Na2CaGe6O14 in C2 / r²SCAN / avg. Bader charge (Na) 0.90 e / avg. Bader charge (Ca) 1.66 e / avg. Bader charge (Ge) 2.49 e / avg. Bader charge (O) -1.31 e